Computed values

Rb$_{2}$SrBr$_{4}$ (Cmce, #64)
functional: DFT-r2SCAN
conventional cell volume: 1187 Å³
number of formula units Z: 4